First-principles data

Sc3HfCu2 [P4/mmm] was studied in optB88-vdW, where its unit cell volume equals 114.3 Å³ and its number of atoms in the cell equals 6.

Within PBEsol, Hf3TiC2N2 [P4mm] is found to have a unit cell volume of 91.02 Å³ and a number of formula units Z of 1.

Within r2SCAN, Ga2GeO5 [Cmcm] is found to have a conventional cell volume of 342.0 Å³ and a number of formula units Z of 4.

Cs2PtF6 [P-3m1] was studied in r2SCAN, where its unit cell volume (9 atoms) equals 167.4 Å³.

Au2InSn [R3m] was studied in MACE-MPA-0 (machine-learned potential), where its cell volume (hexagonal axes) equals 287.5 Å³, its number of atoms in the cell equals 12 and its volume per atom equals 23.96 Å³.

BaTeO3 [R3m] was studied in r2SCAN, where its unit cell volume (hexagonal axes) equals 260.1 Å³ and its number of atoms in the cell equals 15.

Within r2SCAN, Cu2HgBr4 [I-42m] is found to have a unit cell volume (14 atoms) of 385.8 Å³.

NbW8 [I4/mmm] was studied in r2SCAN, where its volume of the unit cell (18 atoms) equals 290.9 Å³.

MnRuAs2 [Pmc21] was studied in r2SCAN, where its volume of the conventional unit cell equals 124.9 Å³ and its number of formula units Z equals 2.

C3H5AuClN [P21/m] was studied in rVV10, where its cell volume V equals 266.9 Å³ and its number of atoms in the cell equals 22.

La3Au3As2PH3 [R3] was studied in r2SCAN, where its conventional cell volume (hexagonal axes) equals 664.9 Å³ and its number of formula units Z equals 3.

dhcp La [P63/mmc] was studied in r2SCAN+rVV10, where its unit cell volume (4 atoms) equals 144.1 Å³ and its volume per atom equals 36.02 Å³.